Computed values

Ti2Nb3CN4 (P-6m2, no. 187), neutral vacancy on the C sublattice, 40-atom supercell / r2SCAN+SOC / DOS near EF (about ±0.4 eV) 0.401 states/eV per atom
Zr2Mo3Si4 (P21/c, no. 14) / r2SCAN+SOC / DOS near EF (about ±0.4 eV) 0.547 states/eV per atom
SnSi5 (Cmc21), In substituting for Si (site 2 of 5), 1 in 30 / HSE06 hybrid DFT / DOS near EF (about ±0.4 eV) 0.076 states/eV per atom
LaAgAu3 (Imm2, no. 44) / DFT-LDA / DOS near EF (about ±0.4 eV) 0.400 states/eV per atom
Hf7TiC2N2 (Pmm2, no. 25) / GGA-PBEsol / DOS near EF (about ±0.4 eV) 0.508 states/eV per atom
Ti2CoAl8 (P4/mmm, no. 123), same cell size and shape as Zr2CoAl8 / HSE06 hybrid DFT / DOS near EF (about ±0.4 eV) 0.368 states/eV per atom
MnAl (P4/mmm), spins 120° spiral / HSE06 hybrid DFT / DOS near EF (about ±0.4 eV) 0.436 states/eV per atom / max. atomic spin moment ms 3.453 μB; vs experimental value: MnAl (τ, P4/mmm): ordered moment 1.94 μB (for Mn)
IrCo2Ni2 (P4/m), 1 + 1 superlattice / r2SCAN meta-GGA / DOS near EF (about ±0.4 eV) 0.889 states/eV per atom / spin polarization around the Fermi energy -51.34 % / max. atomic spin moment ms 1.964 μB
HfRuPtSi2 (I-4m2, no. 119), neutral Ru on the Pt site, 45-atom supercell / r2SCAN+SOC / DOS near EF (about ±0.4 eV) 0.353 states/eV per atom
CuHf2Bi3 (P-4m2), neutral Bi interstitial, 24-atom cell / GGA-PBEsol / DOS near EF (about ±0.4 eV) 0.457 states/eV per atom
FeRh2Al (P4/mmm, no. 123), parallel (FM) spin order / r2SCAN meta-GGA / DOS near EF (about ±0.4 eV) 0.503 states/eV per atom / spin polarization around the Fermi energy -48.33 % / max. atomic spin moment ms 3.510 μB
yttrium monochloride (YCl) (C2/m, no. 12) / DFT-LDA / DOS near EF (about ±0.4 eV) 1.121 states/eV per atom
Al2W2O7 (C2/m), at 10 GPa / r2SCAN+SOC / DOS near EF (about ±0.4 eV) 0.081 states/eV per atom
TaMo (P4mm, no. 99), neutral vacancy on the Mo sublattice (next to 9 Mo and 5 Ta), 24-atom supercell / r2SCAN+SOC / DOS near EF (about ±0.4 eV) 0.849 states/eV per atom
Nb2FeZn3 (R-3m, no. 166) / GGA-PBEsol / DOS near EF (about ±0.4 eV) 0.921 states/eV per atom / G_VRH 88.16 GPa / polycrystalline Young's modulus (Hill) 224.1 GPa / elastic modulus C11 268.1 GPa / elastic modulus C12 99.58 GPa / elastic modulus C13 113.9 GPa
Zr4S5SeTe2 (Pm, no. 6), substitutional N impurity at the S site (site 5 of 5), 1 of 15 replaced / r2SCAN+D3(BJ) / DOS near EF (about ±0.4 eV) 0.133 states/eV per atom
Zr5Al3N (P63/mcm, no. 193) / r2SCAN-L / DOS near EF (about ±0.4 eV) 0.703 states/eV per atom
Sr2LaMn2O7 (I4mm, no. 107), spin-paired calculation / r2SCAN meta-GGA / DOS near EF (about ±0.4 eV) 0.806 states/eV per atom / ΔE vs. FM start 1972 meV per Mn atom
TaW (P-1, no. 2), substitutional Mo impurity at the Ta site (site 3 of 4), 1 of 16 replaced / AM05 / DOS near EF (about ±0.4 eV) 0.664 states/eV per atom
La2Cu4AlSn3 (C222, no. 21), substitutional In impurity at the Sn site (4-fold site), 1 of 9 replaced / HSE12 / DOS near EF (about ±0.4 eV) 0.307 states/eV per atom
Mo5Ge3C (P63/mcm, no. 193), neutral vacancy on the C sublattice, 36-atom supercell / GGA-PBEsol / DOS near EF (about ±0.4 eV) 0.804 states/eV per atom
ZrSn3S5BrTe2 (Cm, no. 8), dopants on mutually distant sites / SCAN+rVV10 / DOS near EF (about ±0.4 eV) 0.260 states/eV per atom
C14H12N2Se4 (P-1, no. 2) / DFT-LDA / DOS near EF (about ±0.4 eV) 0.108 states/eV per atom
Ga6N2P3Sb (Pm, no. 6) / OFR2 / DOS near EF (about ±0.4 eV) 0.090 states/eV per atom
HfTi2Te5Se (Cc, no. 9) / rev-vdW-DF2 / DOS near EF (about ±0.4 eV) 0.498 states/eV per atom / formation energy referenced to the P-31c phases of HfTi2Se6 and HfTi2Te6 4.008 meV/atom
MgY3Sc3Se8 (R-3m, no. 166), neutral vacancy on the Se sublattice (6-fold site), 30-atom supercell / r2SCAN meta-GGA / DOS near EF (about ±0.4 eV) 0.329 states/eV per atom
U2RuGa8 (P4/mmm, no. 123), uniaxial [001] strain of +2.4% / r2SCAN meta-GGA (remark: not the ground state) / DOS near EF (about ±0.4 eV) 0.525 states/eV per atom / spin polarization around the Fermi energy 19.88 % / max. atomic spin moment ms 2.316 μB
V6IrAl (Pm-3, no. 200), neutral vacancy on the Ir sublattice, 32-atom supercell / optB88-vdW / DOS near EF (about ±0.4 eV) 1.121 states/eV per atom
LaNi2Al3 (P6/mmm, no. 191), substitutional Y impurity at the La site, 1 of 9 replaced / TM / DOS near EF (about ±0.4 eV) 0.643 states/eV per atom
Y4GeBiSe2 (Imma, no. 74), -2% isotropic strain within the (001) plane / GGA-PBEsol / DOS near EF (about ±0.4 eV) 0.287 states/eV per atom / energy relative to the unstrained structure 13.02 meV/atom / ⟨σ∥⟩ (tension positive) -4.258 GPa
CeNiGa6 (P4/mmm, no. 123), neutral vacancy on the Ce sublattice, 32-atom supercell / GGA-PBEsol / DOS near EF (about ±0.4 eV) 0.963 states/eV per atom / max. atomic spin moment ms 0.450 μB
Zr5TaRu8Ga2 (P2/m, no. 10) / r2SCAN meta-GGA / DOS near EF (about ±0.4 eV) 0.279 states/eV per atom